DFT results

At the DFT-r2SCAN level, Zr2VGa2 [P4/mbm] shows a Zr-site V_zz of -4.52 ×10²¹ V/m², an electric field gradient asymmetry η at the zirconium nucleus of 0.71, a size of the Zr NMR quadrupolar coupling C_Q of 19.2 MHz, a frequency of the uppermost Zr NQR line of 5.33 MHz, a V-site V_zz of 2.48 ×10²¹ V/m² and an electric field gradient asymmetry η at the vanadium nucleus of 0.00.
At the DFT-r2SCAN level, CaYS2 [P63/mmc] shows an unscreened plasma frequency of 4.07 eV, a v_F,rms of 6.39 ×10⁵ m/s, an interconnect figure of merit ρλ of 19.5 ×10⁻¹⁶ Ω m², a ħω_p,min of 3.98 eV, a maximum Drude plasma frequency of 4.12 eV and a product of resistivity and electron mean free path along the most favourable axis of 19.2 ×10⁻¹⁶ Ω m².
At the DFT-r2SCAN level, LaMg2Ag [Cmcm] shows an average atomic basin volume of lanthanum from Bader analysis of 28.4 Å³, an average atomic basin volume of magnesium from Bader analysis of 14.6 Å³ and an average atomic basin volume of silver from Bader analysis of 43.8 Å³.
According to DFT-r2SCAN, the (221) face of Cu3AsSeS3 [Cm] (terminated by Cu3AsSeS3 over Cu3AsSeS3) has a work function Φ of 5.43 eV.
At the TM level, La4RuAg3 [Pmm2] shows a density of states within about 0.2 eV of the Fermi energy of 0.852 states/eV per atom.
According to GW (G₀W₀@r2SCAN), an isolated sheet of GaB3N2P2 (-1% uniaxial strain in its plane, at right angles to a shortest lattice vector) has a calculated bandgap energy of 3.31 eV.
According to r2SCAN + spin-orbit coupling, SrNi4P6 [C2/c] has a spin splitting of the valence band of 0.00 meV, a valence-band spin-splitting strength α_v of 0.00 eV Å, a conduction band spin-splitting energy of 0.00 meV and a spin-splitting coefficient α for conduction electrons of 0.00 eV Å.
At the r2SCAN+rVV10 level, Ba2AlSbTe5 [Pnma] shows an effective mass of electrons of 0.51 m_e.
At the DFT-HSE06 level, erbium dialuminide (ErAl2) [P6/mmm] shows a calculated bandgap energy of 0.00 eV.
At the DFT-HSE06 level, YHgO6I [P312] (on the lattice of AcHgO6I) shows a calculated minimum vertical band gap of 2.690 eV.
According to DFT-r2SCAN, dicopper sulfide (Cu2S) [P43212] has a ρ_calc of 6.06 g/cm^3, an E_hull (compound itself excluded from the hull) of 24 meV/atom and an E_coh per atom of 3.77 eV per atom. In experiments on it, the density is 5.93 g/cm³ (tetragonal, quenched high-pressure form, specific gravity). In experiments on Cu2S (phase not stated), the cohesive energy is 3.55 eV per atom (heats of formation).
According to DFT-r2SCAN, Sr4PtAg [P4/mmm] has a Pt 5d orbital occupancy per atom of 9.6, a band center ε_5d − E_F of occupied Pt states of -3.01 eV, an Ag 4d orbital occupancy per atom of 9.9 and a band center ε_4d − E_F of occupied Ag states of -5.29 eV.
According to DFT-r2SCAN, CuCrHfS4 [Imma] has a normalized first moment of the occupied S 3p projected density of states about the VBM of -3.63 eV.
At the r2SCAN with HSE06 band edges level, K on Ba's site in Ba2BiSbO6 [R-3] (in the growth that favours it most) shows a formation energy (E_F = E_g/2) of -0.57 eV.
At the DFT-r2SCAN level, Ca7SnGe2N2 [Cmmm] shows a ρ_calc of 3.47 g/cm^3.
At the r2SCAN+rVV10 level, C12H10Cl2HgN2O4 [P-1] shows a C45 of -6.0 GPa, a C46 of 3.2 GPa and a C56 of -1.7 GPa.
At the HSE06 + spin-orbit coupling level, holes in InGaTe3 [Cc] shows a S (600 K, doping 1e+18 cm⁻³) of 499 μV/K, a S (600 K, doping 1e+19 cm⁻³) of 307 μV/K, a S (600 K, doping 1e+20 cm⁻³) of 153 μV/K and a S (600 K, doping 1e+21 cm⁻³) of 60 μV/K.
According to DFT-r2SCAN, Sc2Pt9Au [P4/mmm] has a volume per atom of 15.8 Å3/atom.
At the r2SCAN+rVV10 level, Cu3Ga3Te4Se2 [C2] shows an energy above the convex hull of 17 meV/atom, an E_coh per atom of 3.46 eV per atom, a ρ_calc of 5.90 g/cm^3 and an energy of formation including the spin-orbit interaction of -0.377 eV per atom.
At the r2SCAN + spin-orbit coupling level, Cu2MnGe [P4/mmm] shows a magneto-crystalline anisotropy energy density K_MCA of 0.56 MJ/m³ and a magnetic anisotropy ΔE of 0.18 meV per magnetic atom.
According to r2SCAN with HSE06 band edges, a nitrogen-for-oxygen substitution in AuAsOS [P21] (site 2a at 0.3 0.63 0.62) (remark: further charges may be stable) has a (0/1−) charge transition level above the VBM of 1.02 eV and a (0/1−) charge transition level below the CBM of 1.85 eV.
According to DFT-r2SCAN, Y4NiRu2 [R-3m] has a volume-normalized absorption cross section of a small nanosphere in water (400–700 nm) of 18 μm²/μm³ and a volume-normalized absorption cross section of a small nanosphere in water (700–1350 nm) of 5.2 μm²/μm³.
At the r2SCAN+rVV10 level, C5H6NO3P [Pna21] shows an energy above the convex hull of 186 meV/atom, an E_coh per atom of 4.95 eV per atom and a ρ_calc of 1.73 g/cm^3.
According to DFT-r2SCAN, Li2CuF6 [P42/mnm] has a G-modulus of 19 GPa and a Young's modulus (Y) of 50 GPa.
According to r2SCAN+U, Ag2CuFeF7 [C2/c] has an rms displacement of Ag along the a axis at 298 K of 0.136 Å, a √⟨u_b²⟩ of Ag at 298 K of 0.155 Å, a u_rms,∥c(Ag, 298 K) of 0.150 Å, an rms displacement of Cu along the a axis at 298 K of 0.099 Å, a √⟨u_b²⟩ of Cu at 298 K of 0.107 Å and a u_rms,∥c(Cu, 298 K) of 0.101 Å.
According to DFT-r2SCAN, Na3Sc2PuSe6 [C2/m] has an average atomic basin volume of sodium from Bader analysis of 9.6 Å³, an average atomic basin volume of scandium from Bader analysis of 11.0 Å³, an average atomic basin volume of plutonium from Bader analysis of 21.1 Å³ and an average atomic basin volume of selenium from Bader analysis of 36.7 Å³.
According to DFT-r2SCAN, Cs3CrH6 [Fm-3m] has a shortest Cr–H distance of 1.75 Å and a shortest Cs–H distance of 2.87 Å.
At the DFT-r2SCAN level, an interstitial aluminum atom in orthorhombic magnesium tin nitride (remark: may include the filling of a band, with the framework broken) shows an Al binding energy (one added atom) of -3.07 eV.
At the DFT-r2SCAN level, Cs3TiF8 [Cmcm] shows an energy above the convex hull of 31 meV/atom, an E_coh per atom of 4.29 eV per atom and a ρ_calc of 3.86 g/cm^3.
At the DFT-r2SCAN level, BaNi2In2 [P4/nmm] shows an Im ε_inter at ħω = 0.5 eV of 63, an Im ε_inter at ħω = 0.75 eV of 43, an Im ε_inter at ħω = 1 eV of 36, an Im ε_inter at ħω = 1.25 eV of 28, an Im ε_inter at ħω = 1.5 eV of 20 and an Im ε_inter at ħω = 2 eV of 13.
At the DFT-r2SCAN level, Si(PO4)(OH) [C2/c] shows a position of the strongest infrared absorption band of 1120 cm^-1, an integrated intensity of the strongest infrared absorption band of 1090 km/mol, a total infrared absorption intensity of 7440 km/mol and a wavenumber of the highest-lying longitudinal polar phonon of 3656 cm^-1.
At the DFT-r2SCAN level, NaYMgWO6 [P21] shows an E(VB) − E(VB−1) of 0.00 eV.